La2Ni3PdP4 in P-4m2 | r2SCAN meta-GGA | field gradient Vzz (La): -1.15 ×10²¹ V/m² | field gradient's asymmetry (La): 0.44 | quadrupole coupling size (La): 5.73 MHz | highest NQR line (La): 1.20 MHz
NaBeP in P4/nmm, #129 | GGA-PBEsol (remark: doubtful) | mean electron mass: 0.42 m_e
InGeTe₃ in R-3, #148, Hᵢ, in the growth that favours it most | r2SCAN+rVV10 with HSE06 band edges | formation energy with Fermi level at valence band top (charge +1): 0.81 eV | formation energy with Fermi level at valence band top (charge -1): 2.58 eV
Ag6ZnIn2 in P42/mnm | r2SCAN meta-GGA | quadrupole coupling size (In): 48.7 MHz | highest NQR line (In): 8.03 MHz
TaPdAl in I4mm, #107 | r2SCAN meta-GGA | unscreened plasma energy of free electrons: 4.13 eV | least unscreened plasma energy over polarisations: 3.72 eV | lowest plasmon: 17.86 eV | interband onset: 0.44 eV | sunlight absorbed by an opaque piece: 45 % | daylight through a 10 nm film: 21 %
Cr₂Pt₉Sb in P4/mmm, #123 | r2SCAN meta-GGA | nearest neighbours (Cr–Pt): 2.72 Å | nearest neighbours (Pt–Pt): 2.75 Å | nearest neighbours (Pt–Sb): 2.79 Å
Ca3Co5AlSi6 in Pmm2 | r2SCAN meta-GGA (remark: the magnetic order is undecided) | net moment: 0.02 μB/atom
Y₅Mg₅Fe₄Al₁₂Si₆ in P4/mmm, #123 | r2SCAN meta-GGA | nearest neighbours (Y–Si): 3.00 Å
ordered Mg₀.₅Zn₀.₅SiAs₂ in I-4, #82, CB electrons | HSE06+SOC | highest power factor over relaxation time (300 K): 14 ×10¹⁰ W/(m K² s) | highest power factor over relaxation time (600 K): 43 ×10¹⁰ W/(m K² s) | highest power factor over relaxation time (900 K): 81 ×10¹⁰ W/(m K² s)
ordered ScSbSe₁.₅Te₁.₅ in Cm, #8 | rVV10 | bulk modulus: 36 GPa
baghdadite (Ca₃ZrSi₂O₉) | HSE06+D3 (remark: of the electrons alone, at long wavelengths) | refractive index: 1.73 | birefringence: 0.0250; vs observed: refractive index 1.652 (baghdadite, single crystal, at 589 nm, least principal value, natural, about 11% Ti on Zr site)
VWO₄ in P-1, #2, double counting: following, bands: r2scan, kelvin: 600, wavelength: 633 | r2SCAN+DMFT at 600 K with no U on the anions | solar absorptance of a 200 nm film by DMFT: 73 %